DFT results

Co3 Mn1 O16 P4 (No. 6); HSE; largest sphere-integrated Mn moment magnitude: 3.27 μ_B; largest sphere-integrated Co moment magnitude: 3.07 μ_B; largest sphere-integrated O moment magnitude: 0.15 μ_B